Compound; Space group; Theory; Spin polarisation of the current along its most favourable direction [%]; Maximum altermagnetic splitting ΔE_max [eV]; Mean altermagnetic band splitting [eV]; Energy of the lowest non-altermagnetic order relative to the lowest altermagnetic order [meV per magnetic atom]
hexagonal MoFeN₂; P6₃/mmc; r2SCAN; 0.0; 0.28; 0.030; 9.9
monoclinic Mn₂HF₃; Cc; r²SCAN+U; 0.0; 0.00; 0.000; 0.0
Li5Cr2RuO8; C2; r2SCAN; 0.0; 0.00; 0.000; -4.1
CuMnVO4; Cmcm; r2SCAN; 0.0; 0.00; 0.000; -4.6
tavorite VPO₄F; -; r²SCAN+U; 0.0; 0.00; 0.000; -2.8
orthorhombic MnO₃H₃; P2₁2₁2₁; r²SCAN+U+rVV10; 0.0; 0.00; 0.000; -3.7
β-Fe₂O₅P; -; r2SCAN; 93; 0.77; 0.280; 39.9
tetragonal Cu₂Ag₂O₃; I4₁/amd; r²SCAN+rVV10; 0.0; 0.00; 0.000; -17.2